DFT results

When Ba2SrHg2 (P4/mbm, #127) is calculated with r²SCAN+rVV10, the fraction of incident solar radiation absorbed by a flat surface is 38 %, the −Re(ε)/Im(ε) at a wavelength of 555 nm is 1.04, the spectral reflectance at 555 nm is 62 %, the daylight transmittance at a film thickness of 10 nm is 50 %, the reflectivity difference ΔR between polarisations at λ = 555 nm is 9 points and the ratio of the second-largest to the largest principal plasma energy is 0.94.

We ran r²SCAN+rVV10 on anti-CdI2-type Ti2O and found that its fraction of incident solar radiation absorbed by a flat surface is 46 %, its −Re(ε)/Im(ε) at a wavelength of 633 nm is 0.00, its spectral reflectance at 633 nm is 53 % and its reflectivity difference ΔR between polarisations at λ = 633 nm is 5 points.